DFT results

When Ba2CaF6 in Immm is calculated with r²SCAN+rVV10, the cell volume is 311.3 Å³, the number of atoms in the cell is 18 and the volume per atom is 17.29 Å³.
When LiZrPdIn in F-43m is calculated with r2SCAN, the cell volume V is 276.0 Å³, the number of atoms in the cell is 16 and the volume per atom is 17.25 Å³.
When iridium silicide (Ir2Si) in P-62m is calculated with PBEsol, the unit cell volume is 124.2 Å³ and the number of formula units Z is 3.
We ran PBEsol on copper scandium oxide (CuScO2) in C2/m and found that its cell volume (Z = 2) is 100.8 Å³.
When Ca3Ga3NbSi2O14 in P321 is calculated with HSE06, the unit-cell volume is 284.3 Å³ and the number of formula units Z is 1.
When bismuth antimonide (BiSb9) in Cm is calculated with r²SCAN+rVV10, the unit cell volume (Z = 2) is 625.0 Å³.
We ran r2SCAN on ZrNSe in P-3m1 and found that its conventional cell volume (Z = 2) is 103.5 Å³.
We ran PET-OMAD-S (machine-learned potential) on nickel oxide (NiO) in P42/mmc and found that its cell volume is 38.08 Å³ and its number of formula units Z is 2.
When Ra4Sb4Se11 in Pnnm is calculated with r²SCAN+rVV10, the cell volume V is 2412 Å³ and the number of atoms in the cell is 76.
When GaIn3P2Sb2 in Cm is calculated with r2SCAN, the conventional cell volume is 458.1 Å³ and the number of formula units Z is 2.
We ran PBE+D3(BJ) on tungsten molybdenum oxide (WMoO4) in Cm and found that its volume of the unit cell (12 atoms) is 137.7 Å³.
When Ca4Sb2BrCl in I-4m2 is calculated with r2SCAN, the volume of the conventional unit cell is 491.4 Å³ and the number of atoms in the cell is 16.